Computed values

Within r2SCAN, cubic InMn₃C (space group Pm3̄m) is found to have a mean Mn on-site force constant of 143 N/m, a mean In on-site force constant of 112 N/m and a mean C on-site force constant of 215 N/m.